We ran DFT (PBE) on N₃TiW₂ in I4/mmm and found that its unit cell volume is 124.2 Å³ and its number of atoms in the cell is 12.
When NbO₆SbSr₂ in P4/mmm is calculated with SevenNet-l3i5 (machine-learned potential), the unit cell volume (Z = 1) is 145.2 Å³ and the volume per atom is 14.52 Å³.
When orthorhombic CuO₂Sr is calculated with DFT (PBEsol), the unit cell volume is 224.2 Å³, the number of formula units Z is 4 and the volume per atom is 14.01 Å³.
We ran optPBE-vdW on Ge₆Ta₂Ti in C222 and found that its unit cell volume is 296.2 Å³, its number of atoms in the cell is 18 and its volume per atom is 16.46 Å³.
We ran r2SCAN meta-GGA on BaLu2F8 in C2/m and found that its unit cell volume (22 atoms) is 296.8 Å³.
We ran r2SCAN meta-GGA on AsGe₃Pt₂Y₂ in Immm and found that its unit cell volume is 621.1 Å³ and its number of formula units Z is 4.
When MnOsP in P6̄ is calculated with r2SCAN meta-GGA, the unit cell volume (9 atoms) is 121.3 Å³.
When ordered AlP₀.₄As₀.₆ in R3m is calculated with SevenNet-0 (machine-learned potential), the unit cell volume (hexagonal axes) is 671.4 Å³ and the number of atoms in the cell is 30.
When vacancy-ordered double perovskite Br₆K₂Pd is calculated with r2SCAN meta-GGA, the unit cell volume (36 atoms) is 1103 Å³ and the volume per atom is 30.64 Å³.
When CrPd₃Ti₄ in P4/mmm is calculated with r2SCAN meta-GGA, the unit cell volume (Z = 1) is 120.4 Å³.
We ran r2SCAN meta-GGA on AlO₆ScTe in P4₂nm and found that its unit cell volume (Z = 2) is 192.4 Å³.
When NbW₇ in P4/mmm is calculated with r2SCAN meta-GGA, the unit cell volume is 128.7 Å³ and the number of formula units Z is 1.
When S₃SnTl₂ in C2/m is calculated with r2SCAN meta-GGA, the unit cell volume (Z = 4) is 678.2 Å³.
We ran HSE06 hybrid DFT on Al₂AsGaIn₃P₅ in Cm and found that its unit cell volume is 559.1 Å³ and its number of atoms in the cell is 24.
When NiP₂ in Pnma is calculated with DFT (PBE), the unit cell volume is 181.3 Å³ and the number of atoms in the cell is 12.
We ran optB88-vdW on brucite-type CdH₂O₂ and found that its unit cell volume (Z = 1) is 51.35 Å³ and its volume per atom is 10.27 Å³.